DFT results

ScYN2 (R-3m); DFT (LDA); unit-cell volume (hexagonal axes, Z = 6): 299.0 Å³; volume per atom: 12.46 Å³
K2BaW2O8 (R-3m); DFT (r2SCAN); unit-cell volume (hexagonal axes): 675.9 Å³; number of formula units Z: 3; volume per atom: 17.33 Å³
ZrPbSiO6 (P2); DFT-PBE; unit-cell volume (9 atoms): 195.2 Å³; volume per atom: 21.69 Å³
ScIr2Sb (I4/mmm); DFT (r2SCAN); unit-cell volume: 132.9 Å³; number of formula units Z: 2